DFT results

r²SCAN+rVV10 gives Bi2EuMg2 (space group P-3m1) a mean Bader charge (Eu) of 1.32 e, a mean Bader charge (Mg) of 1.52 e and a mean Bader charge (Bi) of -2.18 e.

r²SCAN+SOC gives valence-band holes in Bi3S6Sc (space group P2_1/m) (remark: The undoped crystal's own electrons and holes change the coefficient by 10 μV/K or more up to 10¹⁹ per cm³ at 900 K, and the second set's often at heavier doping and lower temperature too. Those values hang on the gap, and on giving electrons and holes the same relaxation time. r2SCAN usually makes a gap too narrow. HSE06 gives these bands a gap of 1.07 eV) a Seebeck coefficient at 900 K (doping 1e+18 per cm³) of 73 μV/K, a Seebeck coefficient at 900 K (doping 1e+19 per cm³) of 431 μV/K, a Seebeck coefficient at 900 K (doping 1e+20 per cm³) of 272 μV/K and a Seebeck coefficient at 900 K (doping 1e+21 per cm³) of 115 μV/K.

GAM predicts that the (100) surface of Cs2SnBr4I2 (space group I4/mmm) (4.0 Å film) (remark: doubtful: it includes the strain energy of another functional's geometry) has a surface energy of 0.11 J/m².

the study of a defect in DD-RSH-CAM (with r²SCAN's lattice and size correction) gives a native Ge interstitial (Ge_i) in ordered Ge0.125Si0.875 (space group P-43m) a defect's donor level by DD-RSH-CAM, below the conduction-band bottom of 0.24 eV and a defect's deepest level by DD-RSH-CAM, from the nearer band edge of 0.24 eV.

r²SCAN+rVV10 gives the cubic Fe (110)/orthorhombic YSi (010) interface a work of separation of 2.69 J/m², a shortest distance across of 2.39 Å and a contact potential of 2.67 eV.

HSE06+SOC predicts that holes in La2ScSbO7 (space group Imma) has a Seebeck coefficient at 300 K (doping 1e+18 per cm³) of 562 μV/K, a Seebeck coefficient at 300 K (doping 1e+19 per cm³) of 366 μV/K, a Seebeck coefficient at 300 K (doping 1e+20 per cm³) of 184 μV/K and a Seebeck coefficient at 300 K (doping 1e+21 per cm³) of 73 μV/K.

DFT (r2SCAN) gives NiPY (space group P6_3/mmc) a plasma frequency of 3.66 eV, a rms Fermi velocity of 4.21 ×10⁵ m/s, a resistivity times mean free path of 16.2 ×10⁻¹⁶ Ω m², a lowest plasma frequency of 3.12 eV, a highest plasma frequency of 3.90 eV and a resistivity times mean free path along best axis of 15.0 ×10⁻¹⁶ Ω m².

r²SCAN with HSE06 band edges predicts that a C-on-P substitution (C_P) in BO3PSr3 (space group P6_3/mmc) has a transition level above valence band (+2/+1) of 0.22 eV, a transition level below conduction band (+2/+1) of 2.69 eV, a transition level above valence band (+1/0) of 0.96 eV, a transition level below conduction band (+1/0) of 1.95 eV, a transition level above valence band (0/-1) of 1.87 eV and a transition level below conduction band (0/-1) of 1.04 eV.

vdW-DF2 predicts that a neutral Sr vacancy in Sr2Pt3PdAl4 (space group P-4m2) (30-atom cell, from the pure elements) (remark: doubtful: it includes the strain energy of another functional's geometry) has a defect formation energy of 2.25 eV.

DFT (r2SCAN) gives Nb2O10TiU (space group Fddd) an electronic permittivity of 4.99, an ionic permittivity of 32.4, a refractive index of 2.23, a birefringence of 0.192, a reflectance below the gap of 0.146 and an electronic polarisability of 26.0 Å³ per formula unit.

r²SCAN with HSE06 band edges predicts that a Cl-on-O substitution (Cl_O) in Bi6HfO16P2 (space group C2) (site 4c at 0.14 0.46 0.41, in the growth that favours it most) has a formation energy with Fermi level in mid gap of 2.18 eV.

DFT (r2SCAN) predicts that Ga2O5Pd (space group P-1) has a volume of 10.9 Å³ per atom.

hybrid DFT (HSE06) gives Cs3SrSn2Cl9 (space group P-3m1) a calculated band gap of 3.06 eV.

r²SCAN+U predicts that LaNbO6V (space group C2) has a hole mass (along [10−1]) of 3.9 m_e.

r²SCAN+U predicts that As2O7VZn (space group P2_1/c) has a magnetisation of 0.082 T.

r²SCAN+U gives rhombohedral CoF6Zr a mean spins with what they induce (Co) of 3 μB.